Simulation summary

With MEAM (force field), we obtain for L10 NiFe (P4/mmm) a unit cell volume of 23.02 Å³ and a number of formula units Z of 1.